DFT results

DFT-r2SCAN gives NiPb3Y5 (P63/mcm) a distance between the nearest yttrium and nickel atoms of 2.75 Å and a distance between the nearest yttrium and lead atoms of 3.18 Å.

r2SCAN+rVV10 with HSE06 band edges predicts that substitutional dysprosium on the cadmium site in CdCu2GeSTe3 (Cm) (Δμ at the growth limit of lowest defect ΔHf) has a formation energy (EF = Eg/2) of 1.99 eV.

mBEEF predicts that IrSrZn (P-6m2) has a V/N of 23.0 Å³ per atom.

DFT-HSE06 gives the (1 0 0) face of AsMgNa (P4/nmm) (a half-occupied layer of AsMgNa termination above AsMgNa, from the bulk band edges) an E_vac − E_VBM of 4.47 eV.

r2SCAN+U predicts that Ba2UVO6 (R-3m) has a Ba 5p orbital occupancy per atom of 5.9, a barycentre of the filled part of the Ba 5p band referenced to the valence band edge Ev of -12.65 eV, a U 6d orbital occupancy per atom of 1.7, a barycentre of the filled part of the U 6d band referenced to the valence band edge Ev of -4.64 eV, a U 5f orbital occupancy per atom of 2.6 and a barycentre of the filled part of the U 5f band referenced to the valence band edge Ev of -2.44 eV.

vdW-DF3-opt2 predicts that K2LiGaF6 (Fm-3m) (at 5 GPa) has an electron effective mass m* of 0.71 mₑ.

r2SCAN shifted to the HSE06 gap with spin–orbit coupling gives K2BiInBr6 (R3) a n(E ⊥ c) at 589 nm of 2.43 and a nc(589 nm) of 2.53.

DFT-r2SCAN gives the (1 1 0) face of Gd2O5Zr (Cmcm) a surface formation energy of 0.80 J/m^2.

r2SCAN+rVV10 gives C12H12O6P2Pb (C2/c) an exfoliation energy (E_exf) of 12.5 meV/Å^2, a per-atom exfoliation energy of 9 meV per atom and an ionization potential of the 2D sheet of 5.79 eV.

DFT-r2SCAN gives Cu6TaVZn4 (I4/mmm) (at a pressure of 5 GPa) a density of electronic states g(E) within roughly 0.4 eV on either side of the Fermi level of 0.463 states/eV per atom.

r2SCAN with spin–orbit coupling predicts that FeNiPt2 (Pmmm) has an anisotropy constant K of 6.63 MJ/m³, an anisotropy energy E_ani of 1.1 meV per magnetic atom, a μ₀H_a of 16 T, a magnetic hardness parameter √(K/(μ₀M_s²)) of 2.72, an upper limit of the energy product of 225 kJ/m³ and a spin magnetization of 1.06 T.

DFT-r2SCAN gives Na8Cu5O10 (Cm) an electron effective mass m* of 1.30 mₑ.